First-principles data

When intermetallic HfCo₂Sn (#131) (ferromagnetically ordered) is calculated with r²SCAN (remark: doubtful), the magnetization M is 0.50 μB/atom. When HfCo2Sn (Fm-3m) is measured, the saturation moment per atom is 0.388 μB (at 4.2 or 5 K).
We ran r²SCAN on BaAlSiH (P3m1) and found that its magnetization M is 0.00 μB/atom.
When intermetallic Mg₂Fe₃Sn (#166) is calculated with r²SCAN, the magnetization M is 0.00 μB/atom.
When intermetallic Zr₂VPt₉ (#123) is calculated with r²SCAN, the magnetization M is 0.14 μB/atom.
We ran HSEsol on the (11-20) surface of EuCdPb (P63mc) (5.0 Å film) and found that its magnetization M is 2.33 μB/atom.
We ran r²SCAN+rVV10 on MgBe2Se3 (Cc) and found that its magnetization M is 0.00 μB/atom.
We ran r²SCAN+U on Al2CrO5 (C2/c) and found that its magnetization M is 0.25 μB/atom.
When Ti3CoBe8 (R3m) is calculated with r²SCAN, the magnetization M is 0.25 μB/atom.
We ran r²SCAN on barium bismuth cobalt oxide (Ba₂BiCoO₆) (#139) and found that its magnetization M is 0.00 μB/atom.
We ran r²SCAN on Hf3BC2 (R-3m) and found that its magnetization M is 0.00 μB/atom.
When As1 Ho1 O1 Zn1 (#166) is calculated with HSE06 (remark: 4f moments left out), the magnetization M is 0.00 μB/atom.
When intermetallic MnPd₄Ag (#47) is calculated with r²SCAN, the magnetization M is 0.00 μB/atom.
When strontium gadolinium nickel oxide (SrGd₂NiO₅) (#71) (in the BaGd₂NiO₅ lattice) is calculated with BEEF-vdW, the magnetization M is 1.78 μB/atom.
We ran rVV10 on iron gallium oxide (Fe₂Ga₂O₅) (#164) (ferromagnetically ordered) and found that its magnetization M is 0.91 μB/atom.
We ran SOGGA on intermetallic Sc₄Co₆InGa (#164) (remark: doubtful) and found that its magnetization M is 0.13 μB/atom.
When intermetallic VFeNi₂ (#123) is calculated with rMS-RPBEl (remark: doubtful), the magnetization M is 0.22 μB/atom.
We ran vdW-DF-cx on antiperovskite Co₃InN (in the Co₃PdN lattice) and found that its magnetization M is 0.49 μB/atom.
When intermetallic MnFe₂Pt₂Pd (#123) (in the MnFe₂Pt₂Ni lattice) is calculated with PBEsol, the magnetization M is 1.70 μB/atom.
We ran r²SCAN+rVV10 on lead manganese iodide (Pb₂MnI₆) (#162) and found that its magnetization M is 0.56 μB/atom.
We ran r²SCAN on wolframite-type NiWO₄ ((010) in-plane biaxial strain of +1.5%) (remark: not the ground state) and found that its magnetization M is 0.33 μB/atom.
When Ta7Fe6B8 (P6/m) is calculated with r²SCAN, the magnetization M is 0.00 μB/atom.
We ran r²SCAN on LaMn2SiC (Cmcm) and found that its magnetization M is 0.00 μB/atom.
We ran r²SCAN on intermetallic TiAl (#62) and found that its magnetization M is 0.00 μB/atom.
When cobalt germanide (CoGe₂) (#58) is calculated with r²SCAN, the magnetization M is 0.32 μB/atom.